DFT results

compound & symmetry & functional & result \\
\hline
Co$_{4}$HfTaGe$_{4}$ & #65 & MACE-MPA-0 (machine-learned potential) & volume of the unit cell (Z = 2) 283.0 Å³; volume per atom 14.15 Å³ \\
RbPuF6 & R-3 & DFT-r2SCAN & unit-cell volume (hexagonal axes) 408.5 Å³; number of atoms in the cell 24 \\
RbTbSe2 & R-3m & BEEF-vdW & cell volume V (hexagonal axes, 12 atoms) 383.4 Å³ \\
Nb3Au & Pm-3n & DFT-PBEsol & conventional cell volume 138.2 Å³; number of formula units Z 2; volume per atom 17.28 Å³ \\
HfPtSi2 & Pmn21 & DFT-PBE & unit cell volume (Z = 2) 125.6 Å³ \\
In$_{2}$CoNiSb$_{2}$ & #160 & BEEF-vdW & unit cell volume (hexagonal axes, Z = 3) 372.3 Å³ \\
ZrGe$_{3}$O$_{8}$ & #47 & PET-OMat-S+D3(BJ) (machine-learned potential) & unit cell volume (Z = 1) 126.3 Å³ \\
Sr$_{2}$MnSi$_{2}$O$_{7}$ melilite & - & DFT-r2SCAN & volume of the unit cell 340.8 Å³; number of atoms in the cell 24; volume per atom 14.20 Å³ \\
CaAu3Al2 & P6/mmm & PET-OMAD-S (machine-learned potential) & unit cell volume (Z = 1) 114.6 Å³ \\
Zr$_{2}$Ir & #227 & DFT-r2SCAN & unit cell volume (96 atoms) 1953 Å³ \\
PdAl$_{2}$ & #225 & HSEsol & unit cell volume (Z = 4) 202.0 Å³ \\
Al$_{3}$As$_{2}$PO$_{12}$ & #5 & DFT-PBE & conventional cell volume 515.1 Å³; number of atoms in the cell 36 \\
GeHfO$_{4}$ & #186 & r2SCAN+D3(BJ) & volume of the unit cell (12 atoms) 301.2 Å³ \\
NiCu$_{5}$ & #38 & DFT-r2SCAN & unit-cell volume 135.0 Å³; number of atoms in the cell 12; volume per atom 11.25 Å³ \\
CeCl2F6 & C2 & r2SCAN+rVV10 & volume of the conventional unit cell (18 atoms) 325.8 Å³ \\
TiTc$_{2}$O$_{6}$ & #60 & r2SCAN+U & cell volume V (36 atoms) 385.9 Å³ \\
CaAg$_{2}$GeS$_{4}$ & #23 & DFT-PBEsol & cell volume V 335.1 Å³; number of formula units Z 2 \\
SrCu$_{2}$S$_{2}$ & #139 & DFT-r2SCAN & cell volume V (10 atoms) 178.0 Å³ \\
IGZO & #160 & r2SCAN+D4 & unit cell volume (hexagonal axes, 21 atoms) 244.3 Å³; volume per atom 11.64 Å³ \\
titanium disilicide & #139 & rev-vdW-DF2 & unit cell volume (Z = 2) 85.50 Å³; volume per atom 14.25 Å³ \\
CsTlNiBr$_{4}$ & #11 & r2SCAN+U+rVV10 & unit cell volume (Z = 2) 464.8 Å³ \\
BaInCuS$_{3}$ & #63 & DFT-r2SCAN & conventional cell volume 532.7 Å³; number of formula units Z 4 \\
Si & Cmcm & rev-vdW-DF2 & conventional cell volume 64.51 Å³; number of atoms in the cell 4 \\
CaCuO$_{2}$ & #65 & DFT-r2SCAN & unit-cell volume 192.2 Å³; number of atoms in the cell 16 \\